Crystal	Symmetry	Theory	Result
CuAgAu2	Pmm2	DFT (r2SCAN)	distance between the nearest silver and gold atoms 2.77 Å; distance between the nearest copper and gold atoms 2.80 Å
Na3U2VSe6	C2/m, monoclinic	DFT (r2SCAN)	distance between the nearest vanadium and selenium atoms 2.75 Å; distance between the nearest uranium and selenium atoms 2.87 Å; distance between the nearest sodium and selenium atoms 2.97 Å
HfPdAu	C2/m, monoclinic	DFT (r2SCAN)	distance between the nearest hafnium and palladium atoms 2.82 Å; distance between the nearest palladium and gold atoms 2.82 Å
Cs3NbCl7	P4/mbm, tetragonal	r²SCAN+rVV10	distance between the nearest niobium and chlorine atoms 2.41 Å; distance between the nearest cesium and chlorine atoms 3.42 Å
C12H10ClFN2O2	P-1	r²SCAN+rVV10	distance between the nearest hydrogen and oxygen atoms 0.98 Å; distance between the nearest hydrogen and nitrogen atoms 1.03 Å; distance between the nearest carbon and hydrogen atoms 1.08 Å; distance between the nearest carbon and oxygen atoms 1.24 Å; distance between the nearest carbon and nitrogen atoms 1.32 Å; distance between the nearest carbon and fluorine atoms 1.36 Å
MnSn2F6	C2/c, monoclinic	r²SCAN+U	distance between the nearest tin and fluorine atoms 2.03 Å; distance between the nearest manganese and fluorine atoms 2.05 Å
SrSn(IO3)6	R-3, rhombohedral	DFT (r2SCAN)	distance between the nearest iodine and oxygen atoms 1.80 Å; distance between the nearest tin and oxygen atoms 2.07 Å; distance between the nearest strontium and oxygen atoms 2.71 Å
CoIr2Ga4	R-3m, rhombohedral	DFT (r2SCAN)	distance between the nearest iridium and gallium atoms 2.50 Å; distance between the nearest cobalt and gallium atoms 2.60 Å
La3GaSb	P21/m	r²SCAN+rVV10	shortest Ga–Ga distance 2.68 Å; distance between the nearest lanthanum and gallium atoms 3.16 Å; distance between the nearest lanthanum and antimony atoms 3.28 Å
RuAl8	I4/mmm, tetragonal	DFT (r2SCAN)	shortest Al–Al distance 2.68 Å; distance between the nearest ruthenium and aluminum atoms 2.70 Å
La6Zr8F47	C2, monoclinic	DFT (r2SCAN)	distance between the nearest zirconium and fluorine atoms 2.00 Å; distance between the nearest lanthanum and fluorine atoms 2.31 Å
TaMn8Ru3	P3m1, trigonal	DFT (r2SCAN)	shortest Mn–Mn distance 2.31 Å; distance between the nearest manganese and ruthenium atoms 2.75 Å; distance between the nearest tantalum and ruthenium atoms 2.76 Å